Simulation summary

Crystal	Space group	Theory	Result
matlockite-type strontium bromide fluoride	-	vdW-DF3-opt2	cell volume (6 atoms) 128.9 Å³; volume per atom 21.49 Å³
In₅SnSb₃Te	P1, #1	r²SCAN+rVV10	cell volume 351.5 Å³; number of formula units Z 1
Fe5Ni	R-3m	PBE	cell volume (hexagonal axes) 248.1 Å³; number of formula units Z 3
Zr2CO	R-3m	SevenNet-0 (machine-learned potential)	cell volume (hexagonal axes) 153.0 Å³; number of atoms in the cell 12
Sn₃Ge₃Pb₂	R3m, #160	PET-MAD-S 1.6 (machine-learned potential)	cell volume (hexagonal axes) 774.6 Å³; number of formula units Z 3
Pt (platinum)	-	PBEsol	cell volume 60.08 Å³; number of atoms in the cell 4
B3 aluminum monophosphide	-	rSCAN	cell volume 163.9 Å³; number of formula units Z 4
Na2ScSbS4	P2/m	HSE06	cell volume (Z = 1) 171.9 Å³